Calculated properties

Crystal, Space group, System, Method, Calculated band gap [eV]
VTaSi2P2, "P4mm, No. 99", -, DFT-HSE06, 0.00
Cu4ScMg, "F-43m, No. 216", +1% uniaxial strain along [111], DFT-HSE06, 0.00
TiZnBi2O6, "P4mm, No. 99", -, DFT-HSE06, 2.16
Rh2Ti, "Cmmm, No. 65", -, DFT-r2SCAN, 0.00
Pt2Zr2Se5Te3, "P3m1, No. 156", -, rev-vdW-DF2, 0.00
Na4HF3, "Pm-3m, No. 221", -, DFT-HSE06, 6.80
GaTlSeTe, "P-6m2, No. 187", -, r2SCAN0, 0.94
Sb2AsS2, C2/m, -, HSE06+D3, 0.61